Simulation summary

compound	symmetry	functional	remark	total spin moment [μB per formula unit]
TaCo	Pm-3m	GGA-PBE	not the ground state	1.76
europium diselenide	I4/mcm	r2SCAN+rVV10	-	7.00
Ac2NiO4	P4/nmm	r2SCAN+U+rVV10	-	0.00
RbAgSnBi2	I4mm	r²SCAN	-	0.00
Sc3Fe2	P4132	r²SCAN	-	2.47
MoWRh2Co4	Amm2	r²SCAN	another spin order may be lower	3.77
MoReS4	P-6m2	revTPSS	-	0.49
K2VCl3F	Immm	LDA+U	not the ground state	3.00
YMn2PN	Cmcm	r2SCAN+rVV10	other calculations of this phase find no net moment	5.11
KCu2VSe4	Ama2	r²SCAN	-	0.00
Zn(C3H2O2N3)(HCO2)	Pca21	r²SCAN	-	0.00
InFeF6	P-1	PBEsol0	-	0.00